r2SCAN run on BaCaSr₆ (Pm3̄) (remark: metallic, and in good metals electrons carry most of the heat) finished: bulk over shear modulus = 1.75, longitudinal sound speed = 2.77 km/s, transverse sound speed = 1.58 km/s, mean sound speed = 1.75 km/s, Debye temperature = 136 K, minimum lattice thermal conductivity = 0.22 W/(m K)
r2SCAN+rVV10 run on As₄Sr₃ (Fdd2) finished: bulk over shear modulus = 1.65, longitudinal sound speed = 4.06 km/s, transverse sound speed = 2.35 km/s, mean sound speed = 2.61 km/s, Debye temperature = 255 K, minimum lattice thermal conductivity = 0.53 W/(m K)
r2SCAN run on Th2Ru6C5 (P4/mbm) (remark: metallic, and in good metals electrons carry most of the heat) finished: bulk over shear modulus = 2.11, longitudinal sound speed = 6.21 km/s, transverse sound speed = 3.34 km/s, mean sound speed = 3.73 km/s, Debye temperature = 469 K, minimum lattice thermal conductivity = 1.3 W/(m K)
r2SCAN run on La3CoWO6S3 (P63/m) finished: bulk over shear modulus = 1.98, longitudinal sound speed = 5.36 km/s, transverse sound speed = 2.95 km/s, mean sound speed = 3.29 km/s, Debye temperature = 396 K, minimum lattice thermal conductivity = 1.0 W/(m K)
r2SCAN run on Ba2ZnGa7 (P-4m2) (remark: metallic, and in good metals electrons carry most of the heat) finished: bulk over shear modulus = 1.61, longitudinal sound speed = 3.99 km/s, transverse sound speed = 2.32 km/s, mean sound speed = 2.58 km/s, Debye temperature = 273 K, minimum lattice thermal conductivity = 0.61 W/(m K)
r2SCAN run on ClGaO₃Sr₂ (P4/nmm) finished: bulk over shear modulus = 1.52, longitudinal sound speed = 5.18 km/s, transverse sound speed = 3.07 km/s, mean sound speed = 3.40 km/s, Debye temperature = 404 K, minimum lattice thermal conductivity = 1.0 W/(m K)
r2SCAN run on Ir₂Sc₇Se₂ (Imm2) (remark: metallic, and in good metals electrons carry most of the heat) finished: bulk over shear modulus = 2.28, longitudinal sound speed = 4.81 km/s, transverse sound speed = 2.53 km/s, mean sound speed = 2.83 km/s, Debye temperature = 309 K, minimum lattice thermal conductivity = 0.74 W/(m K)
r2SCAN run on Sc₇Y₃ (C2/m) (remark: metallic, and in good metals electrons carry most of the heat) finished: bulk over shear modulus = 1.68, longitudinal sound speed = 4.98 km/s, transverse sound speed = 2.87 km/s, mean sound speed = 3.19 km/s, Debye temperature = 313 K, minimum lattice thermal conductivity = 0.65 W/(m K)
r2SCAN run on Fe2NiPd (P4/mmm) (remark: metallic, and in good metals electrons carry most of the heat) finished: bulk over shear modulus = 2.44, longitudinal sound speed = 5.55 km/s, transverse sound speed = 2.86 km/s, mean sound speed = 3.20 km/s, Debye temperature = 411 K, minimum lattice thermal conductivity = 1.2 W/(m K)
r2SCAN run on AlCo₃ (Cmcm) (remark: metallic, and in good metals electrons carry most of the heat) finished: bulk over shear modulus = 1.70, longitudinal sound speed = 6.54 km/s, transverse sound speed = 3.76 km/s, mean sound speed = 4.17 km/s, Debye temperature = 552 K, minimum lattice thermal conductivity = 1.5 W/(m K)
r2SCAN run on AgAl₂La (R3̄m) (remark: metallic, and in good metals electrons carry most of the heat) finished: bulk over shear modulus = 2.16, longitudinal sound speed = 4.62 km/s, transverse sound speed = 2.47 km/s, mean sound speed = 2.76 km/s, Debye temperature = 297 K, minimum lattice thermal conductivity = 0.69 W/(m K)
r2SCAN+U run on FeO₆SbY (P312) finished: bulk over shear modulus = 2.20, longitudinal sound speed = 6.70 km/s, transverse sound speed = 3.57 km/s, mean sound speed = 3.98 km/s, Debye temperature = 513 K, minimum lattice thermal conductivity = 1.4 W/(m K)
r2SCAN run on CrCuHfS₄ (Imma) finished: bulk over shear modulus = 2.19, longitudinal sound speed = 5.25 km/s, transverse sound speed = 2.80 km/s, mean sound speed = 3.13 km/s, Debye temperature = 351 K, minimum lattice thermal conductivity = 0.86 W/(m K)
r2SCAN run on Si₄Y₃Zn₂ (C2/m) (remark: metallic, and in good metals electrons carry most of the heat) finished: bulk over shear modulus = 1.34, longitudinal sound speed = 6.28 km/s, transverse sound speed = 3.84 km/s, mean sound speed = 4.24 km/s, Debye temperature = 472 K, minimum lattice thermal conductivity = 1.1 W/(m K)
r2SCAN run on tetragonal Ru₂Sn₃ (remark: metallic, and in good metals electrons carry most of the heat) finished: bulk over shear modulus = 2.19, longitudinal sound speed = 4.82 km/s, transverse sound speed = 2.57 km/s, mean sound speed = 2.87 km/s, Debye temperature = 319 K, minimum lattice thermal conductivity = 0.77 W/(m K)
r2SCAN+rVV10 run on EuMg₂Sb₂ (P3̄m1) finished: bulk over shear modulus = 1.42, longitudinal sound speed = 4.09 km/s, transverse sound speed = 2.47 km/s, mean sound speed = 2.73 km/s, Debye temperature = 264 K, minimum lattice thermal conductivity = 0.53 W/(m K)